Q: What does r2SCAN+U give for MgTiW(PO$_{4}$)$_{3}$ (#9)?
A: The K/μ is 3.05, the longitudinal sound velocity v$_{L}$ is 6.88 km/s, the transverse acoustic velocity is 3.28 km/s, the mean sound velocity v$_{m}$ is 3.69 km/s, the Debye temp. is 473 K and the lower limit of lattice thermal conductivity is 1.4 W/(m K).